Computed values

Task: estimate the band alignment in G0W0 (on r2SCAN's bands) result for SiO2(20-1) in Cm (remark: from the mean of two faces 0.6 eV apart).
Answer: G0W0 ionization potential of the most stable surface 11.59 eV and G0W0 electron affinity of the most stable surface 1.76 eV
When SiO2 (amorphous) is measured, the surface ionisation energy is 9.4 eV. When SiO2 (phase not stated) is measured, the surface electron affinity is 0.9 eV.

Q: What does DFT (PBEsol) give for Pd6Ag2B in Fm-3m?
A: The frequency of the lowest Γ-point optical mode (negative values denote imaginary frequencies) is 68.80 cm⁻¹, the e-ph coupling constant is 0.093 and the electronic mean free path at T = 300 K is 39.60 nm.

Task: estimate the DFT (r2SCAN) result for the lanthanum palladium silicide La3Pd4Si2 in C2/m.
Answer: C46 -4.4 GPa

Q: What does r2SCAN+rVV10 with HSE06 band edges give for Sr replacing Ac in actinium chloride AcCl3 in P63/m (remark: further charges may be stable)?
A: The (0/-) acceptor level above the valence band is 1.41 eV and the (0/-) acceptor level below the conduction band is 4.96 eV.

Task: estimate the DFT (r2SCAN) result for the (001) facet of lanthanum osmium oxide La3Os2O10 in C2/m (terminated by Os over 2 O, O, O, 2 La, O, O, 2 O, Os and O and, on the other side, terminated by O over La).
Answer: surface energy averaged over both terminations 1.11 J/m² and mean tensile surface stress averaged over in-plane directions -0.7 N/m

Task: estimate the r2SCAN+U result for Sr2CrO4Cl in Pbcm.
Answer: √⟨u_a²⟩ of Cl at 298 K 0.140 Å, √⟨u_b²⟩ of Cl at 298 K 0.162 Å, rms thermal displacement of Cl atoms parallel to c at 298 K 0.109 Å, √⟨u_a²⟩ of O at 298 K 0.096 Å, √⟨u_b²⟩ of O at 298 K 0.097 Å and rms thermal displacement of O atoms parallel to c at 298 K 0.101 Å

Task: estimate the DFT (r2SCAN) result for the Ca-Y-Sc compound CaY2Sc in P4/mmm.
Answer: interband contribution to ε_2 at 0.5 eV 23, interband contribution to ε_2 at 0.75 eV 40, interband contribution to ε_2 at 1 eV 42, interband contribution to ε_2 at 1.25 eV 32, interband contribution to ε_2 at 1.5 eV 23 and interband contribution to ε_2 at 2 eV 14

Q: What does hybrid DFT (HSE06) give for the lithium bismuth manganese chloride LiBiMnCl6 in P-31c?
A: The calculated minimum direct band gap is 4.71 eV and the calculated band gap in the presence of spin-orbit coupling is 3.69 eV.

Task: estimate the HISS+SOC result for V2NAs in P63/mmc (remark: doubtful: it relaxed to a cell whose proportions differ from the given one's by over 8%).
Answer: DOS within ~0.2 eV of E_F 0.400 states/eV per atom

Task: estimate the hybrid DFT (HSE06) result for the (110) facet of copper indium gallium telluride Cu2InGaTe4 in I-4 (terminated by Te over CuGa, from the bulk band edges).
Answer: surface IP 5.17 eV

Task: estimate the WC result for Pd replacing Ta in tantalum oxide Ta2O5 in Cmmm (1 out of 8).
Answer: M_tot per cell 0.966 Bohr magnetons and largest local spin magnetic moment μ_spin 0.240 Bohr magnetons

Task: estimate the DFT (r2SCAN) result for the strontium palladium silicide SrPdSi in P213.
Answer: electron–phonon coupling constant λ 0.17, proportion of the total e-ph coupling strength λ carried by the three lowest-lying branches 16 %, superconducting transition temperature 0.00 K, superconducting critical temperature T_c (anisotropic calculation) 0.00 K, electronic specific heat coefficient γ including electron-phonon enhancement 1.6 mJ/(K² mol of formula units) and DOS at E_F summed over both spin channels 0.20 per eV per atom